Computed values

[HSE06] intermetallic VZnHgGa (space group #51): calculated Eg = 0.00 eV
[PBEsol] Sc2InAl2GaN6 (space group Pm): calculated Eg = 1.61 eV
[LDA] LaAgSeSO8 (space group P3m1): calculated Eg = 2.50 eV
[HSE06] potassium lead bromide K2Pb3Br8 (space group #12): calculated Eg = 3.84 eV
[GW (G0W0 from HSE06)] K4PbO3(O2) (space group P-1), start: HSE06: calculated Eg = 3.98 eV
[r²SCAN] BaUON2 (space group P4/mmm): calculated Eg = 0.72 eV
[r²SCAN] intermetallic La2Pd3AgSn4 (space group #115): calculated Eg = 0.00 eV
[LDA] intermetallic IrCoRhAl4 (space group #38), (001)-plane biaxial strain: +2%, cell clamped out of plane: calculated Eg = 0.00 eV
[HSE06] Ga0.938Fe0.062P (space group #216), random-alloy phase: calculated Eg = 1.59 eV
[HSE06] intermetallic LaRh3In4 (space group #229): calculated Eg = 0.00 eV
[HSE06] ZnGe0.357Si0.643As2 (space group #122), random-alloy phase: calculated Eg = 1.64 eV
[HSE06] Na2Ca3Br6Cl2 (space group R-3m): calculated Eg = 5.90 eV
[HSE06] NaICl3 (space group #12): calculated Eg = 1.91 eV
[r²SCAN+rVV10] barium bismuth arsenide Ba4Bi2As (space group #12): calculated Eg = 0.09 eV
[r²SCAN] intermetallic Pd4MnNi4 (space group #139): calculated Eg = 0.00 eV
[HSE06] C6H4O2N2 (space group P-1): calculated Eg = 2.68 eV